Calculated properties

| formula | space group | theory | remark | result |
|---|---|---|---|---|
| trigonal Ti2VTeSe4 | P3 | r²SCAN+rVV10 | - | conventional cell volume 1046 Å³; number of formula units Z 6 |
| rhombohedral CaBiAlTiO6 | R3 | DFT (r2SCAN) | - | cell volume (hexagonal axes, Z = 3) 338.1 Å³; volume per atom 11.27 Å³ |
| orthorhombic LaNiCd | Cmcm | DFT (PBEsol) | - | cell volume V 259.2 Å³; number of atoms in the cell 12; volume per atom 21.60 Å³ |
| TbHgPb | P63mc | DFT (r2SCAN) | - | unit cell volume 158.8 Å³; number of formula units Z 2 |
| YAgSnPbS4 | P2/m | DFT (PBEsol) | - | unit cell volume (8 atoms) 181.0 Å³ |
| tetragonal BaMoO4 | - | DFT (r2SCAN) | - | unit cell volume (24 atoms) 402.3 Å³ |
| monoclinic WReSe4 | Cm | PBE+D3(BJ) | - | cell volume V 236.8 Å³; number of formula units Z 2; volume per atom 19.74 Å³ |
| hcp Hf | P63/mmc | LAK | - | conventional cell volume 46.90 Å³; number of atoms in the cell 2 |
| LaYTl2Te4 | P2/m | r²SCAN+SOC | - | conventional cell volume 291.8 Å³; number of atoms in the cell 8 |
| triclinic Al16P8I13Br11 | P1 | DFT (r2SCAN) | - | cell volume 1505 Å³; number of atoms in the cell 48 |
| monoclinic Bi2Pa2NpHfO12 | C2/m | hybrid DFT (HSE06) | - | unit cell volume 469.4 Å³; number of atoms in the cell 36; volume per atom 13.04 Å³ |
| tetragonal CdSe | P42/mnm | Stillinger-Weber (force field) | - | unit cell volume (Z = 4) 241.1 Å³ |
| orthorhombic MnHgS2 | Pmc21 | DFT (r2SCAN) | not the ground state | unit cell volume 191.5 Å³; number of formula units Z 2 |
| monoclinic RbInS2 | C2/c | DFT (PBE) | - | conventional cell volume (Z = 16) 1998 Å³; volume per atom 31.22 Å³ |
| trigonal Nb4C3Br2 | P-3m1 | vdW-DF3-opt2 | - | unit cell volume (9 atoms) 131.8 Å³ |
| tetragonal ordered Si0.5Sn0.5 | I-4m2 | GFN1-xTB (tight binding) | - | volume of the unit cell 75.62 Å³; number of atoms in the cell 4; volume per atom 18.91 Å³ |
| Mo2S3Se | P3m1 | GFN1-xTB (tight binding) | doubtful: it relaxed to a cell whose proportions differ from the given one's by over 8% | cell volume V 221.2 Å³; number of formula units Z 2; volume per atom 18.43 Å³ |
| cubic CaIn2O4 | Fd-3m | DFT-LDA | - | cell volume (Z = 8) 785.2 Å³ |
| orthorhombic Cu2HgSnS4 | Ama2 | DFT (r2SCAN) | - | unit cell volume 687.7 Å³; number of formula units Z 4 |
| monoclinic Sn5Se7 | C2/m | r²SCAN+rVV10 | - | unit cell volume (24 atoms) 641.5 Å³ |
| RaCaRh2H6 | P4/mmm | DFT (r2SCAN) | - | volume of the unit cell 111.7 Å³; number of formula units Z 1; volume per atom 11.17 Å³ |
| Cd2STe | R3m | PET-OMAD-S (machine-learned potential) | - | conventional cell volume (hexagonal axes, 12 atoms) 350.9 Å³ |
| orthorhombic LiTl2CuTe2 | Ibam | r²SCAN+rVV10 | - | cell volume V (24 atoms) 647.0 Å³ |
| cubic CsHgCl3 | Pm-3m | DFT (r2SCAN) | - | volume of the unit cell (5 atoms) 151.0 Å³ |
| triclinic CH3PCl3 | P1 | r²SCAN+D4 | - | volume of the conventional unit cell 299.0 Å³; number of atoms in the cell 16; volume per atom 18.69 Å³ |
| monoclinic BaP2O6 | C2 | DFT (r2SCAN) | - | unit-cell volume (Z = 2) 274.1 Å³ |
| monoclinic Hg2CrO5 | P21/m | r²SCAN+U | - | volume of the unit cell 253.1 Å³; number of formula units Z 2 |
| orthorhombic Rb4As3 | Cmcm | r²SCAN+rVV10 | - | unit cell volume (28 atoms) 1007 Å³; volume per atom 35.97 Å³ |
| NbMo4 | C2/m | DFT (PBEsol) | - | conventional cell volume 156.6 Å³; number of formula units Z 2 |
| tetragonal BiSi2TaO8 | I-4m2 | DFT (PBE) | - | cell volume V (Z = 2) 283.9 Å³ |
| PdBe2 | I4/mmm | DFT (r2SCAN) | - | volume of the conventional unit cell 61.68 Å³; number of formula units Z 2 |
| cubic Fe | Fm-3m | DFT (PBE) | doubtful | unit cell volume 41.42 Å³; number of atoms in the cell 4 |